ordered In$_{0.8}$Ga$_{0.2}$As$_{0.8}$Sb$_{0.2}$ (R3m) by PET-OMAD-S (machine-learned potential) -> cell volume (hexagonal axes, 30 atoms) 849.3 Å³
Rh$_{2}$NiAl$_{3}$ (P4/mmm) by PBEsol -> cell volume 76.15 Å³, number of formula units Z 1, volume per atom 12.69 Å³
Mg$_{3}$HgS$_{3}$Se (Pm) by PBE -> cell volume 200.3 Å³, number of formula units Z 1
BiSb$_{3}$Sn$_{4}$O$_{14}$ (R$\bar{3}$m) by PBE -> cell volume (hexagonal axes, 66 atoms) 911.5 Å³, volume per atom 13.81 Å³